crystal, space group, functional, result
ordered Mg0.5Zn0.5Te, R3m, r²SCAN, mass per unit volume 4.605 g/cm³; nearest-neighbor distance averaged over all atoms 2.689 Å; a 4.436 Å; length of lattice vector c 21.89 Å; mean distance d_avg of the 4 nearest atoms from the Te site 2.724 Å
FeNi2Zn, I4/mmm, r²SCAN+SOC, orbital moment μL of Ni for spins parallel to the c axis 0.038 μ_B; orbital moment per Ni atom (M ∥ a) 0.033 μ_B